orthorhombic strontium zinc oxide (Pnma, no. 62) was studied in DFT-HSE06, where its HSE06 lattice thermal conductivity in the a direction at 300 K from the phonon BTE equals 4.92 W/(m·K), its lattice thermal conductivity along the b axis at 300 K from the Boltzmann transport equation with HSE06 equals 6.20 W/(m·K), its c-axis κ_l at T = 300 K obtained by solving the BTE at the HSE06 level equals 3.83 W/(m·K), its phonon MFP at 50% of cumulative κ_L at 300 K from the HSE06 Boltzmann transport equation equals 24.1 nm, its mean phonon thermal conductivity κ_ph at 300 K for isotopically pure material (Boltzmann transport, HSE06) equals 5.03 W/(m·K) and its fractional four-phonon scattering rate Γ_4/Γ_tot of heat-carrying phonons at 300 K from the HSE06 Boltzmann transport equation (BTE) equals 5.8 %.
tetragonal AlAgSiTe₄ (I4̄, no. 82) was studied in DFT-HSE06, where its HSE06 lattice thermal conductivity in the a direction at 300 K from the phonon BTE equals 2.24 W/(m·K), its lattice thermal conductivity along the b axis at 300 K from the Boltzmann transport equation with HSE06 equals 2.24 W/(m·K), its c-axis κ_l at T = 300 K obtained by solving the BTE at the HSE06 level equals 2.42 W/(m·K), its phonon MFP at 50% of cumulative κ_L at 300 K from the HSE06 Boltzmann transport equation equals 84.4 nm, its mean phonon thermal conductivity κ_ph at 300 K for isotopically pure material (Boltzmann transport, HSE06) equals 2.33 W/(m·K) and its fractional four-phonon scattering rate Γ_4/Γ_tot of heat-carrying phonons at 300 K from the HSE06 Boltzmann transport equation (BTE) equals 11.1 %.